Calculated properties

DFT-r2SCAN predicts that niobium dioxide fluoride (NbO₂F) (space group Cc, no. 9) has an elastic constant C11 of 55.0 GPa, an elastic constant C12 of -32.9 GPa, an elastic constant C13 of 4.2 GPa, an elastic constant C22 of 78.7 GPa, an elastic constant C23 of 28.9 GPa and an elastic constant C33 of 131 GPa.